Simulation summary

compound	symmetry	case	functional	remark	result
Cd₆ZnSe₇	R3m	-	PBEsol	without LO-TO splitting	highest Γ-point phonon frequency 222 cm-1
Rb10Au4S	R-3m	-	r2SCAN	-	mean Bader effective charge Q_B of Rb 0.68 e; mean Bader effective charge Q_B of Au -1.27 e; mean Bader effective charge Q_B of S -1.58 e
SnGe₄Te₄Se	R3m	-	HSE06 + SOC	-	a-axis electrical conductivity per relaxation time σ/τ of the undoped material at 300 K 3.1e-05 ×10¹⁸ per Ω m s; a-axis electrical conductivity per relaxation time σ/τ of the undoped material at 600 K 0.033 ×10¹⁸ per Ω m s; a-axis electrical conductivity per relaxation time σ/τ of the undoped material at 900 K 0.45 ×10¹⁸ per Ω m s
KZn₂(BO₃)Cl₂	R32	sulfur at the chlorine position (S_Cl)	r²SCAN with HSE06 band edges	-	zero-phonon transition energy for hole capture by the q = -1 defect 2.94 eV; lattice relaxation energy for hole capture by the -1 charge state 0.82 eV; mean phonon energy E_ph for capture of a hole by the -1 charge state 44 meV; lower limit of the Huang-Rhys parameter for hole capture at q = -1 18.5; classical NMP hole-capture barrier (initial charge state -1) 1.36 eV; photoluminescence peak energy for radiative recombination of a valence-band hole with the defect in charge state -1 2.11 eV
Zr3VAu2	Cm	-	HSE06	-	density of states within about 0.2 eV of the Fermi energy 0.529 states/eV per atom
Ca₃Ni₈Ga	R3m	-	r2SCAN	-	average volume of calcium atoms by Bader partitioning 12.0 Å^3; average volume of nickel atoms by Bader partitioning 14.8 Å^3; average volume of gallium atoms by Bader partitioning 16.2 Å^3
Ca₅Si₂Te₂	Cmce	-	HSE06	-	calculated energy band gap 1.46 eV
Tl₅UTe₅	P-1	-	r²SCAN+rVV10	-	shortest U–Te distance 2.93 Å; shortest Tl–Te distance 3.24 Å
Sc₄Zr₂Sn₃N₃	C2/c	-	r2SCAN	-	principal EFG component V_zz at the Zr site 3.35 ×10²¹ V/m²; asymmetry parameter η of the Zr EFG tensor 0.14; magnitude of e²qQ/h at the Zr site 14.3 MHz; Zr NQR frequency ν_NQR (highest line) 4.27 MHz
CoZn	P4/mmm	double counting: fixed, bands: r2scan, kelvin: 600	r²SCAN+DMFT at 600 K with a fixed double counting, paramagnetic	-	calculated paramagnetic-phase band gap from dynamical mean-field theory 0.0 eV
HfZrNi8As4	Cmmm	-	MACE-MPA-0 (machine-learned potential)	-	bulk modulus K 165 GPa
CeFeSi	P4/nmm	-	r2SCAN	-	bulk modulus K 58 GPa
BaAg2GeSe2S2	C2	electrons	r²SCAN + SOC	The undoped crystal's own electrons and holes change the coefficient by 10 μV/K or more up to 10¹⁸ per cm³ at 900 K, and the second set's often at heavier doping and lower temperature too. Those values hang on the gap, and on giving electrons and holes the same relaxation time. r2SCAN usually makes a gap too narrow. HSE06 gives these bands a gap of 1.29 eV	peak thermoelectric power factor per relaxation time at 300 K 5.0 ×10¹⁰ W/(m K² s); peak thermoelectric power factor per relaxation time at 600 K 14 ×10¹⁰ W/(m K² s); peak thermoelectric power factor per relaxation time at 900 K 25 ×10¹⁰ W/(m K² s)
La₃AsO₆	Cmc2₁	-	r2SCAN	-	mass density 5.75 g/cm^3
Mg₂Pt₃O₈	P6₃mc	-	r2SCAN	-	shear modulus 61 GPa; Young modulus 161 GPa
Ca₂(O₂)Br₂	C2/m	-	r²SCAN+rVV10	-	exfoliation energy (E_exf) 12.1 meV Å⁻²; E_exfol/atom 28 meV atom⁻¹; single-layer ionisation potential 7.77 eV; electron affinity (EA) of a single layer 4.42 eV